Calculated properties

| Compound | Symmetry | Case | Method | Calculated energy gap [eV] |
|---|---|---|---|---|
| MnPtCoSn | F-43m | at 4 GPa | DFT-PBEsol | 0.00 |